First-principles data

[GW (G0W0 from r2SCAN)] BaPb2(CO3)2F2 in R-3m: calculated band gap = 6.50 eV